DFT results

formula	symmetry	method	result
SnTi2S6	P-3m1	rev-vdW-DF2	volume of the conventional unit cell 183.1 Å³; number of atoms in the cell 9; volume per atom 20.34 Å³
MgMn2Hg2Te5	Imm2	DFT-r2SCAN	volume of the conventional unit cell (20 atoms) 673.6 Å³